Ta4InAlC2 (space group P-6m2) by r²SCAN -> Ta 5d PDOS at E_F (states/eV/Ta atom) 0.66, In 5s PDOS at E_F (states/eV/In atom) 0.003, In 5p PDOS at E_F (states/eV/In atom) 0.084, Al 3p PDOS at E_F (states/eV/Al atom) 0.10, C 2p PDOS at E_F (states/eV/C atom) 0.064
La3GaO (space group C2/m) by r2SCAN+rVV10 (remark: metallic, and in good metals electrons carry most of the heat) -> Pugh's ductility index (B/G) 1.69, longitudinal speed of sound 3.40 km s⁻¹, sound velocity v_T (shear mode) 1.96 km s⁻¹, Debye velocity 2.17 km s⁻¹, Debye temperature T_D 211 K, minimal lattice thermal conductivity (k_min) 0.43 W m⁻¹ K⁻¹
Y4Rh3Pd (space group P4/mmm) by r²SCAN -> average volume per atom 20.3 Å^3/atom
Ag2ZnPbS4 (space group I-4) by LDA (remark: doubtful: differences from other cells or methods may come from unequal k-meshes, smearings or other settings; without LO-TO splitting) -> highest Γ-point phonon frequency 311 cm-1
La3ZnAlS7 (space group P63), Mg-on-Al substitution by r2SCAN with HSE06 band edges -> number of unpaired spins in charge state +1 0.00, number of unpaired spins in charge state 0 1, number of unpaired spins in charge state -1 0.00
half-Heusler YPdSb (space group F-43m) by r²SCAN -> average phonon wavenumber 131 cm-1, Debye temp. (from avg. phonon frequency) 252 K, widest phononic band gap 15 cm-1, zero-point energy 24.4 meV atom⁻¹, specific heat at constant volume at 298 K 0.228 kJ/(kg K)
Y3IrO7 (space group Cmcm) by r²SCAN (remark: without LO-TO splitting) -> highest Γ-point phonon frequency 745 cm-1
SrGe2P2 (space group P42mc), Si-on-P substitution, in the growth limit that most favours this defect by r2SCAN with HSE06 band edges -> defect formation energy at mid-gap 1.91 eV